Computed values

We ran r2SCAN+rVV10 on tetragonal Y5GeTe4 (I4/m) and found that its shear modulus is 36.7 GPa, its E is 92.9 GPa, its ν is 0.27, its density ρ is 6.03 g/cm3, its hydrostatic bulk modulus is 66.5 GPa and its Ranganathan–Ostoja-Starzewski anisotropy index is 1.4. When MoN (P63/mmc) is calculated with DFT (r2SCAN), the vibrational Helmholtz free energy at 50 K is 68 meV atom⁻¹, the vibrational Helmholtz free energy at 100 K is 67 meV atom⁻¹, the vibrational Helmholtz free energy at 200 K is 60 meV atom⁻¹, the vibrational Helmholtz free energy at 298 K is 46 meV atom⁻¹, the vibrational Helmholtz free energy at 600 K is -34 meV atom⁻¹ and the vibrational Helmholtz free energy at 1000 K is -194 meV atom⁻¹.